Computed values

| formula | space group | functional | result |
|---|---|---|---|
| TaFeCoPt intermetallic | Pmmm | DFT (r2SCAN) | convex hull distance ΔE_hull 150 meV atom⁻¹; E_coh 6.06 eV per atom; density of states at the Fermi level 0.29 per eV per atom; band-structure Sommerfeld coefficient γ_band 2.72 mJ/(mol K²); calculated density 15.16 g cm⁻³; formation enthalpy with spin-orbit coupling -0.310 eV per atom |
| Ca3Ni7Zn2 intermetallic | R-3m | DFT (r2SCAN) | convex hull distance ΔE_hull 0.0 meV atom⁻¹; E_coh 3.68 eV per atom; density of states at the Fermi level 0.72 per eV per atom; band-structure Sommerfeld coefficient γ_band 20.4 mJ/(mol K²); calculated density 6.20 g cm⁻³ |